First-principles data

At the DFT (r2SCAN) level, norbergite (Mg3SiO4F2) shows a ΔE_hull of 0.0 meV per atom, a cohesive energy of the solid of 5.61 eV atom⁻¹ and a D_calc of 3.21 g/cm3. In the lab, Mg3SiO4F2 (Pnma) shows a density of 3.15 g/cm³ (norbergite).
According to DFT (r2SCAN), PtNaPS4 (I4/mcm) has a CBM effective mass of 0.63 m_e.
According to DFT (r2SCAN), Zn4CaGe3 (P4/mmm) has a formation enthalpy of -0.20 eV atom⁻¹.
According to PBEsol+DMFT at 600 K with a fixed double counting, TiLa2N3 (C2/c) (double counting: fixed, bands: pbesol, kelvin: 600) has a percentage of magnetic-ion-derived states at the poorer edge of the DMFT gap E_g, reported as 0 if E_g is zero or set by a wide band of 0.00 %.